Computed values

DD-RSH-CAM run on Hg2BeTe3 in Cmc21, Te vacancy, site 8b at 0.15 0.19 0.39 finished: transition level above valence band (+2/0) = 0.38 eV, transition level below conduction band (+2/0) = 1.05 eV, transition level above valence band (0/-2) = 1.13 eV, transition level below conduction band (0/-2) = 0.30 eV
r²SCAN with HSE06 band edges run on monoclinic PbTi2O6 in C2/m, point defect N_O, Wyckoff position 4i (0.35, 0, 0.89) finished: transition level above valence band (+3/+2) = 1.14 eV, transition level below conduction band (+3/+2) = 1.08 eV
r²SCAN run on orthorhombic hafnium oxide (HfO2) in Pca21, (Sr_Hf + La_Hf) complex (remark: the host may rearrange around La_Hf–Sr_Hf(0)) finished: transition level above valence band (0/-1) = 0.30 eV
HSE06 run on zircon-type hafnium silicate, (H_i + Va_Hf) complex (remark: the host may rearrange around v_Hf–H_i(+1)) finished: transition level above valence band (+1/-1) = 1.37 eV, transition level below conduction band (+1/-1) = 5.87 eV
DD-RSH-CAM run on monoclinic SrGa2Si2O8 in P21/c, point defect Li_Sr (remark: further charges may be stable) finished: transition level above valence band (0/-1) = 2.74 eV, transition level below conduction band (0/-1) = 5.86 eV
HSE06 run on Li3DySb2 in P-3m1, interstitial Li (remark: 4f levels left out) finished: transition level above valence band (+1/0) = 0.12 eV, transition level below conduction band (+1/0) = 0.00 eV
r²SCAN run on amorphous WO3, H on O's site, mean over sites (remark: the same calculation in HSE06 failed its lab check; a learned potential made the glass) finished: transition level above valence band (+1/0) = 2.55 eV, transition level above valence band (0/-1) = 2.76 eV, transition level above valence band (+1/-1) = 2.66 eV
r²SCAN with HSE06 band edges run on monoclinic NaPbB5O9 in P21/c, point defect N_O, 4e site (0.43, 0.63, 0.73) finished: transition level above valence band (+3/+2) = 0.32 eV, transition level below conduction band (+3/+2) = 5.63 eV, transition level above valence band (+2/+1) = 0.82 eV, transition level below conduction band (+2/+1) = 5.13 eV, transition level above valence band (+1/0) = 0.92 eV, transition level below conduction band (+1/0) = 5.03 eV
HSE06 run on reidite (zirconium silicate), point defect H_i finished: transition level above valence band (+1/-1) = 4.68 eV, transition level below conduction band (+1/-1) = 1.30 eV
HSE06 run on MgHg2Cd2Se5 in I-4m2, Se vacancy, site 2c at 0 0.5 0.25 (remark: further charges may be stable) finished: transition level above valence band (+2/0) = 0.88 eV, transition level below conduction band (+2/0) = 0.09 eV
HSE06 run on β-strontium orthosilicate in P21/c, point defect Fe_Sr, 4e site (0.31, 0.16, 0.08) finished: transition level above valence band (+2/+1) = 0.34 eV, transition level below conduction band (+2/+1) = 6.00 eV, transition level above valence band (+1/0) = 1.75 eV, transition level below conduction band (+1/0) = 4.59 eV, transition level above valence band (0/-1) = 4.45 eV, transition level below conduction band (0/-1) = 1.89 eV
HSE06 run on α-triphosphorus pentanitride in C2/c, point defect Si_N, Wyckoff position 8f (0.14, 0.36, 0.9) finished: transition level above valence band (+3/+2) = 0.27 eV, transition level below conduction band (+3/+2) = 4.79 eV, transition level above valence band (+2/+1) = 0.99 eV, transition level below conduction band (+2/+1) = 4.07 eV, transition level above valence band (+1/0) = 1.19 eV, transition level below conduction band (+1/0) = 3.87 eV
DD-RSH-CAM run on monoclinic Mg2Sn2As3P in C2, point defect Va_As, Wyckoff position 2a (0, 0.26, 0) finished: transition level above valence band (+1/0) = 0.71 eV, transition level below conduction band (+1/0) = 0.93 eV, transition level above valence band (0/-1) = 0.97 eV, transition level below conduction band (0/-1) = 0.68 eV
HSE06 run on rhombohedral Sc3GaO6 in R-3, point defect Ga_i finished: transition level above valence band (+3/+1) = 3.90 eV, transition level below conduction band (+3/+1) = 2.36 eV
r²SCAN with HSE06 band edges run on tetragonal Ba4Sn3O10 in I4/mmm, point defect O_i (remark: further charges may be stable) finished: transition level above valence band (+1/0) = 0.97 eV, transition level below conduction band (+1/0) = 2.15 eV, transition level above valence band (0/-2) = 2.73 eV, transition level below conduction band (0/-2) = 0.40 eV
HSE06 run on orthorhombic TmAgSe2 in P212121, point defect Zr_Tm (remark: 4f levels left out) finished: transition level above valence band (+1/0) = 1.31 eV, transition level below conduction band (+1/0) = 0.75 eV, transition level above valence band (0/-1) = 1.98 eV, transition level below conduction band (0/-1) = 0.07 eV